We ran HSEsol on Cs4LiSn8TeI2Cl17 [P1] and found that its total magnetic moment per formula unit is 0.00 Bohr magnetons. When hexagonal intermetallic Gd2RuAg3 [P6_3/mmc] is calculated with PBE+U (remark: another spin order may be lower), the magnetic moment per formula unit is 14.63 μB. We ran DFT (LDA) on trigonal intermetallic Fe2PdPt [P3m1] (remark: another spin order may be lower) and found that its total magnetization is 6.17 μB per formula unit. We ran DFT-r2SCAN on In2SbP [I-42d] and found that its net moment per formula unit is 0.00 μB. When tetragonal Sn2FeTe2F2 [P-4m2] is calculated with DFT-PBEsol, the net magnetic moment is 0.00 μB per formula unit. We ran DFT-HSE06 on cubic Sr3ThN3H [Pm-3m] and found that its magnetic moment is 0.00 μB per formula unit. We ran r2SCAN+U on CuMnO2 [C2/m] (remark: in its own antiferromagnetic order) and found that its total spin moment per formula unit is 0.00 μB. We ran r2SCAN0 on alpha-USi2 (remark: in its own antiferromagnetic order) and found that its magnetic moment is 0.00 μB/formula unit. We ran PBE+U on monoclinic Ba5Ni4CO13 [Pm] (remark: another spin order may be lower) and found that its total magnetic moment per formula unit is 4.00 μB. When monoclinic barium strontium zirconium oxide (Ba2SrZr2O7) [Cc] is calculated with DFT-r2SCAN, the net magnetic moment is 0.00 μB/formula unit. We ran LAK on half-Heusler MnIrSn (remark: in its own antiferromagnetic order) and found that its total magnetic moment is 0.00 μB/formula unit. When triclinic Te2Br2Cl2 [P1] is calculated with r2SCAN+rVV10, the magnetic moment is 0.00 μB/formula unit. When hexagonal niobium tin boride (Nb2SnB) [P6_3/mmc] is calculated with DFT-r2SCAN, the net moment is 0.00 μB/formula unit. When monoclinic intermetallic La2URu2 [C2/c] is calculated with DFT-r2SCAN, the magnetic moment is 0.00 μB per formula unit. When rhombohedral tungsten molybdenum sulfide (W13Mo3S31) [R3m] is calculated with r2SCAN+rVV10, the total magnetic moment is 0.00 μB per formula unit. When hexagonal scandium tantalum nitride (ScTaN2) [P6_3/mmc] is calculated with DFT-r2SCAN, the net magnetic moment is 0.00 μB per formula unit. We ran DFT-r2SCAN on tetragonal Ba4Zn5As2O6 [I4/mmm] and found that its net moment is 0.00 μB/formula unit. When Fe3CuNi2Ge2 [Fmmm] is calculated with DFT-r2SCAN (remark: another spin order may be lower), the net magnetic moment is 8.16 μB/formula unit. We ran vdW-DF3-opt2 on monoclinic Na2(NH3)2Te [C2/m] and found that its magnetic moment is 0.00 μB per formula unit. When rhombohedral Mn2Rh2Pd2InSn [R-3m] is calculated with DFT-r2SCAN (remark: the magnetic order is undecided), the total magnetic moment per formula unit is 0.00 μB. We ran DFT-r2SCAN on Mo4Mn2Al3C3 [C2/c] and found that its total spin moment per formula unit is 5.25 μB. When monoclinic magnesium cadmium boride (Mg3CdB16) [Pm] is calculated with r2SCAN+rVV10, the magnetic moment is 0.00 μB per formula unit. When rhombohedral intermetallic Mg2GdPt9 [R-3m] is calculated with DFT-PBEsol (remark: another spin order may be lower), the net moment per formula unit is 6.93 μB. We ran PBE+U on orthorhombic manganese vanadium oxide (MnVO3) [Cmcm] and found that its total magnetic moment is 6.0 μB per formula unit.